Computed values

rev-vdW-DF2 predicts that HgSiS (P3m1, No. 156) has a volume of the unit cell (3 atoms) of 70.38 Å³.

r²SCAN0 predicts that L21 AlNbNi₂ has a cell volume V of 206.6 Å³ and a number of atoms in the cell of 16.

r²SCAN predicts that ilmenite magnesium titanate has a unit-cell volume (hexagonal axes, 30 atoms) of 306.9 Å³ and a volume per atom of 10.23 Å³.

r²SCAN gives Fe₄CaKP₄ (P4/mmm, No. 123) a unit cell volume of 171.6 Å³ and a number of formula units Z of 1.

r²SCAN gives HgBe7S6Se2 (P3m1) a cell volume (16 atoms) of 261.6 Å³ and a volume per atom of 16.35 Å³.

r²SCAN gives Bi₃Y₄Te (I4/mmm, No. 139) a cell volume V (Z = 2) of 496.3 Å³.

PET-OMat-S (machine-learned potential) gives SnGe4Si7 (P3m1) a unit cell volume of 270.5 Å³ and a number of atoms in the cell of 12.

r²SCAN gives Pt₃Rh₂Cr (Fddd, No. 70) a unit-cell volume (48 atoms) of 694.1 Å³.

MACE-MPA-0 (machine-learned potential) predicts that Pd4SiGe (Imma) has a volume of the unit cell of 369.0 Å³, a number of formula units Z of 4 and a volume per atom of 15.38 Å³.

N12 gives CuHfSc (P4/nmm, No. 129) a unit-cell volume (Z = 2) of 112.4 Å³ and a volume per atom of 18.73 Å³.

GGA-PBEsol predicts that In₂Zr₂Sc₄ON (I4/mmm, No. 139) has a unit cell volume (Z = 2) of 345.5 Å³ and a volume per atom of 17.27 Å³.

GFN1-xTB (tight binding) predicts that TiO₂ (titanium dioxide) (P3₁21, No. 152) has a volume of the unit cell (9 atoms) of 153.2 Å³.

GGA-PBEsol gives BeO (P63/m) a volume of the conventional unit cell (12 atoms) of 97.54 Å³ and a volume per atom of 8.129 Å³.

r²SCAN gives Al₄Ru₃Fe (I4/mmm, No. 139) a cell volume of 211.0 Å³ and a number of formula units Z of 2.

rev-vdW-DF2 gives ReVSe₂Te₂ (P6̄m2, No. 187) a unit-cell volume (6 atoms) of 137.1 Å³ and a volume per atom of 22.84 Å³.

r²SCAN+U predicts that Ir₂NiCa₇O₁₂ (R32, No. 155) has a cell volume (hexagonal axes, 66 atoms) of 818.4 Å³.